{"formula": "Ti5B2P", "sg": "I4/mcm, No. 140", "xc": "r²SCAN", "mean Bader basin volume (Ti) [Å³]": 10.8, "mean Bader basin volume (B) [Å³]": 13.6, "mean Bader basin volume (P) [Å³]": 22.0}
{"formula": "lanthanum cobalt manganite (La2CoMnO6)", "sg": "C2/m, No. 12", "xc": "r²SCAN+U", "mean Bader basin volume (La) [Å³]": 17.3, "mean Bader basin volume (Co) [Å³]": 8.2, "mean Bader basin volume (Mn) [Å³]": 6.5, "mean Bader basin volume (O) [Å³]": 11.4}
{"formula": "tungsten(VI) oxide (WO3)", "sg": "P6_3cm, No. 185", "xc": "r²SCAN", "mean Bader basin volume (W) [Å³]": 8.9, "mean Bader basin volume (O) [Å³]": 14.7}
{"formula": "TaV8W3", "sg": "P3m1, No. 156", "xc": "r²SCAN", "mean Bader basin volume (Ta) [Å³]": 16.4, "mean Bader basin volume (V) [Å³]": 11.8, "mean Bader basin volume (W) [Å³]": 20.3}
{"formula": "C5H10Cl4N3O2P3", "sg": "P-1, No. 2", "xc": "r²SCAN+rVV10", "mean Bader basin volume (C) [Å³]": 8.1, "mean Bader basin volume (H) [Å³]": 6.9, "mean Bader basin volume (P) [Å³]": 4.2, "mean Bader basin volume (O) [Å³]": 14.3, "mean Bader basin volume (N) [Å³]": 19.6, "mean Bader basin volume (Cl) [Å³]": 31.5}
{"formula": "Pd2Pt3Ga", "sg": "C2/m, No. 12", "xc": "r²SCAN", "mean Bader basin volume (Pd) [Å³]": 14.7, "mean Bader basin volume (Pt) [Å³]": 16.6, "mean Bader basin volume (Ga) [Å³]": 10.6}
{"formula": "LuMoO4Cl", "sg": "P-1, No. 2", "xc": "r²SCAN", "mean Bader basin volume (Lu) [Å³]": 12.1, "mean Bader basin volume (Mo) [Å³]": 10.8, "mean Bader basin volume (O) [Å³]": 15.8, "mean Bader basin volume (Cl) [Å³]": 29.8}
{"formula": "AuSi", "sg": "C2/m, No. 12", "xc": "r²SCAN", "mean Bader basin volume (Au) [Å³]": 23.5, "mean Bader basin volume (Si) [Å³]": 14.6}
{"formula": "La3AsTe2", "sg": "C2/m, No. 12", "xc": "r²SCAN+rVV10", "mean Bader basin volume (La) [Å³]": 24.2, "mean Bader basin volume (As) [Å³]": 36.1, "mean Bader basin volume (Te) [Å³]": 42.5}
{"formula": "Fe3Ir3Ga2", "sg": "Pmmm, No. 47", "xc": "r²SCAN", "mean Bader basin volume (Fe) [Å³]": 10.4, "mean Bader basin volume (Ir) [Å³]": 18.2, "mean Bader basin volume (Ga) [Å³]": 10.4}
{"formula": "FeMoO4F", "sg": "C2/c, No. 15", "xc": "r²SCAN+U", "mean Bader basin volume (Fe) [Å³]": 7.4, "mean Bader basin volume (Mo) [Å³]": 11.0, "mean Bader basin volume (O) [Å³]": 16.7, "mean Bader basin volume (F) [Å³]": 15.2}
{"formula": "CsTl2BrF2", "sg": "P2_1/m, No. 11", "xc": "r²SCAN+rVV10", "mean Bader basin volume (Cs) [Å³]": 36.6, "mean Bader basin volume (Tl) [Å³]": 31.0, "mean Bader basin volume (Br) [Å³]": 42.5, "mean Bader basin volume (F) [Å³]": 16.2}
{"formula": "CoSc6Te5", "sg": "C2/m, No. 12", "xc": "r²SCAN+rVV10", "mean Bader basin volume (Co) [Å³]": 28.9, "mean Bader basin volume (Sc) [Å³]": 12.4, "mean Bader basin volume (Te) [Å³]": 38.4}
{"formula": "KMnP4O12", "sg": "C2/m", "xc": "r²SCAN+U", "mean Bader basin volume (K) [Å³]": 20.5, "mean Bader basin volume (Mn) [Å³]": 7.7, "mean Bader basin volume (P) [Å³]": 2.9, "mean Bader basin volume (O) [Å³]": 16.6}
{"formula": "ordered RbCuSe0.5S0.5", "sg": "Amm2, No. 38", "xc": "r²SCAN+rVV10", "mean Bader basin volume (Rb) [Å³]": 30.3, "mean Bader basin volume (Cu) [Å³]": 20.0, "mean Bader basin volume (Se) [Å³]": 42.1, "mean Bader basin volume (S) [Å³]": 38.0}
{"formula": "Zr4GaC2", "sg": "Cmcm, No. 63", "xc": "r²SCAN", "mean Bader basin volume (Zr) [Å³]": 14.8, "mean Bader basin volume (Ga) [Å³]": 25.3, "mean Bader basin volume (C) [Å³]": 15.5}
{"formula": "K2MgB4N4H20", "sg": "I4_1/a, No. 88", "xc": "r²SCAN", "mean Bader basin volume (K) [Å³]": 21.5, "mean Bader basin volume (Mg) [Å³]": 5.6, "mean Bader basin volume (B) [Å³]": 3.1, "mean Bader basin volume (N) [Å³]": 17.0, "mean Bader basin volume (H) [Å³]": 8.8}
{"formula": "Ra(OH)Br", "sg": "Pnma, No. 62", "xc": "r²SCAN", "mean Bader basin volume (Ra) [Å³]": 30.7, "mean Bader basin volume (O) [Å³]": 18.7, "mean Bader basin volume (H) [Å³]": 3.4, "mean Bader basin volume (Br) [Å³]": 41.5}
{"formula": "ErPdP", "sg": "Pnma, No. 62", "xc": "r²SCAN", "mean Bader basin volume (Er) [Å³]": 14.5, "mean Bader basin volume (Pd) [Å³]": 18.2, "mean Bader basin volume (P) [Å³]": 19.5}
{"formula": "CsAg3Ca4Br12", "sg": "Im-3, No. 204", "xc": "r²SCAN+rVV10", "mean Bader basin volume (Cs) [Å³]": 37.0, "mean Bader basin volume (Ag) [Å³]": 24.2, "mean Bader basin volume (Ca) [Å³]": 13.5, "mean Bader basin volume (Br) [Å³]": 37.4}
{"formula": "tetragonal perovskite BTO", "xc": "r²SCAN", "mean Bader basin volume (Ba) [Å³]": 20.5, "mean Bader basin volume (Ti) [Å³]": 7.1, "mean Bader basin volume (O) [Å³]": 12.4}
{"formula": "Ba8FeNb6O24", "sg": "C2/m, No. 12", "xc": "r²SCAN+U", "mean Bader basin volume (Ba) [Å³]": 21.7, "mean Bader basin volume (Fe) [Å³]": 9.3, "mean Bader basin volume (Nb) [Å³]": 9.1, "mean Bader basin volume (O) [Å³]": 13.2}
{"formula": "CsBa2Br5", "sg": "P2_1/c, No. 14", "xc": "r²SCAN+rVV10", "mean Bader basin volume (Cs) [Å³]": 38.3, "mean Bader basin volume (Ba) [Å³]": 27.2, "mean Bader basin volume (Br) [Å³]": 40.1}
{"formula": "NbW2Se4S2", "sg": "R3m", "xc": "r²SCAN+rVV10", "mean Bader basin volume (Nb) [Å³]": 12.5, "mean Bader basin volume (W) [Å³]": 14.3, "mean Bader basin volume (Se) [Å³]": 23.8, "mean Bader basin volume (S) [Å³]": 23.2}